First-principles data

[r2SCAN meta-GGA] CuGePAs (space group R3m): density of states within about 0.2 eV of the Fermi level = 0.316 states/eV per atom, mean Fermi velocity = 5.912 10⁵ m/s, Drude plasma energy (mean over directions) = 3.966 eV, Drude plasma energy (in the basal plane) = 4.447 eV, Drude plasma energy (along c) = 2.764 eV, resistivity times mean free path, ρλ (mean over directions) = 20.12 10⁻¹⁶ Ω m²
[r²SCAN+rVV10] La4P2TeSe (space group P2/m): states at Fermi level with spin-orbit coupling = 0.41 per eV per atom
[r2SCAN meta-GGA] K2F13 (space group P-1): electron density of states mass = 11 m_e, effective density of conduction states at 300 K = 9.3e+20 per cm³, distance to the next conduction band of its spin = 0.54 eV, distance to the conduction bottom of the other spin = 0.58 eV, hole mass = 14 m_e, hole density of states mass = 15 m_e
[HSE06 hybrid DFT] Hf2MoNi (space group P4/mmm), same cell size and shape as Hf2MoPd: density of states within about 0.2 eV of the Fermi level = 0.608 states/eV per atom, mean Fermi velocity = 4.841 10⁵ m/s
[HSE06 hybrid DFT] AlNb4Te4 (space group Pbam): calculated band gap = 0.00 eV
[r2SCAN meta-GGA] Be3ZnSe4 (space group P-43m): lowest optical phonon at the zone centre (negative if imaginary) = 107.1 cm⁻¹
[r2SCAN meta-GGA] HfTaPt4 (space group C2/m): elastic constant (C11) = 374 GPa, elastic constant (C12) = 178 GPa, elastic constant (C13) = 167 GPa, elastic constant (C22) = 297 GPa, elastic constant (C23) = 221 GPa, elastic constant (C33) = 313 GPa
[r2SCAN meta-GGA] Y3Ir5B2 (space group P4/mbm): interband ε2 (0.5 eV) = 30, interband ε2 (0.75 eV) = 28, interband ε2 (1 eV) = 48, interband ε2 (1.25 eV) = 40, interband ε2 (1.5 eV) = 30, interband ε2 (2 eV) = 23
[r2SCAN meta-GGA] Cs2Cu2F7 (space group C2/m): electrons per atom (filled shells, Cs 5p) = 5.9, band centre from the valence band top (filled shells, Cs 5p) = -5.63 eV, electrons per atom (filled shells, Cu 3d) = 9.0, band centre from the valence band top (filled shells, Cu 3d) = -2.11 eV, electrons per atom (filled shells, F 2p) = 5.7, band centre from the valence band top (filled shells, F 2p) = -2.85 eV
[r²SCAN+SOC] Bi2Sn2Te5 (space group P-3m1), holes (remark: The undoped crystal's own electrons and holes change the coefficient by 10 μV/K or more up to 10¹⁹ per cm³ at 300 K, up to 10²⁰ at 600 K and up to 10²⁰ at 900 K, and the second set's often at heavier doping and lower temperature too. Those values hang on the overlap, and on giving electrons and holes the same relaxation time. r2SCAN can close a real gap. HSE06 gives these bands no gap): Seebeck coefficient at 900 K (doping 1e+18 per cm³) = 96 μV/K, Seebeck coefficient at 900 K (doping 1e+19 per cm³) = 101 μV/K, Seebeck coefficient at 900 K (doping 1e+20 per cm³) = 137 μV/K, Seebeck coefficient at 900 K (doping 1e+21 per cm³) = 96 μV/K
[r2SCAN meta-GGA] Mg5Au2In2 (space group Cmce): interband ε2 (3 eV) = 4.8, interband ε2 (5 eV) = 2.0
[DFT (PBEsol)] BaSr2MgTe4 (space group Cmmm): transverse speed of sound in a polycrystal = 1.998 km/s, elastic Debye temperature = 202.9 K
[r2SCAN meta-GGA] La2Ni2Ga (space group C2/c): elastic constant (C46) = 0.6 GPa
[r2SCAN meta-GGA] Ba2CaPd4Ge3 (space group P-4m2): field gradient Vzz (Ba) = -6.67 ×10²¹ V/m², field gradient's asymmetry (Ba) = 0.11, quadrupole coupling size (Ba) = 38.1 MHz, highest NQR line (Ba) = 19.1 MHz, field gradient Vzz (Ca) = 3.98 ×10²¹ V/m², field gradient's asymmetry (Ca) = 0.00
[DFT-LDA] In4P3Sb (space group Pmm2): volume = 26.7 Å³ per atom
[vdW-DF2] NaI (space group Fm-3m): TO phonon at Γ = 104 cm⁻¹ [observed: zone-centre TO phonon 117 cm⁻¹ (infrared reflectivity oscillator fit)]
[rev-vdW-DF2] BaSr2CaSe4 (space group P2/m): lowest optical phonon at the zone centre (negative if imaginary) = 61.26 cm⁻¹
[r2SCAN meta-GGA] MnAu2Zn (space group P4/mmm): mean Bader charge (Mn) = 0.99 e, mean Bader charge (Au) = -0.79 e, mean Bader charge (Zn) = 0.58 e
[HSE06 hybrid DFT] AsSF (space group P2_1/m), N atom occupying a S lattice site (N_S) (remark: further charges may be stable): transition level above valence band (0/-1) = 1.28 eV, transition level below conduction band (0/-1) = 2.17 eV
[HISS] AgMn2InTe4 (space group I-42m): volume = 33.2 Å³ per atom
[r2SCAN meta-GGA] B2 YRh (100) (space group Pm-3m), Rh-terminated, with Y beneath and, on the other side, Y-terminated, with Rh beneath: mean surface energy = 2.00 J/m², mean tensile surface stress averaged over directions = -1.0 N/m
[r²SCAN with HSE06 band edges] L21 Ru2TiSn, Ti vacancy defect (Vac_Ti), in the growth limit that most favours this defect (remark: further charges may be stable): formation energy with Fermi level at valence band top (charge -4) = 1.21 eV
[HSE06 hybrid DFT] La2PdCdSb2O2 (space group P-4m2), same cell size and shape as La2PdZnSb2O2: calculated band gap = 0.00 eV
[r²SCAN with the coupling to phonons] Co3BeSi4 (space group C2/m): Sommerfeld coefficient γ in r2SCAN = 13.24 mJ/(mol K²)
[r2SCAN meta-GGA] Bi2Al4O9 (space group Pbam): mean linear thermal expansion (100 K) = 1.0 ppm/K, mean linear thermal expansion (200 K) = 3.0 ppm/K, mean linear thermal expansion (300 K) = 4.5 ppm/K, mean linear thermal expansion (400 K) = 5.4 ppm/K, mean linear thermal expansion (500 K) = 5.9 ppm/K, mean linear thermal expansion (700 K) = 6.4 ppm/K
[r2SCAN meta-GGA] Co3Ni8 (space group C2/m): mean Bader charge (Co) = 0.17 e, mean Bader charge (Ni) = -0.06 e
[r2SCAN meta-GGA] Y6PdCu5 (space group Cmmm): density of states within about 0.4 eV of the Fermi level = 0.619 states/eV per atom
[r2SCAN meta-GGA] C6H11NO2 (space group Pna21): hole mass (harmonic mean over directions) = 2.083 m_e
[r²SCAN+U and HSE06] MnGeO4 (space group Cmmm): static permittivity = 16.3
[r2SCAN meta-GGA] Hf2Ni2Si3 (space group Cmcm): states at Fermi level with spin-orbit coupling = 0.36 per eV per atom, cohesive energy with spin-orbit coupling = 5.77 eV/atom
[r2SCAN meta-GGA] CsTlPb (space group Cm): vibrational free energy (50 K) = 5 meV/atom, vibrational free energy (100 K) = -10 meV/atom, vibrational free energy (200 K) = -58 meV/atom, vibrational free energy (298 K) = -117 meV/atom, vibrational free energy (600 K) = -345 meV/atom, vibrational free energy (1000 K) = -707 meV/atom
[DFT (PBEsol)] ZrFePd2 (space group I4/mmm) (remark: without LO-TO splitting): top optical phonon = 214 cm⁻¹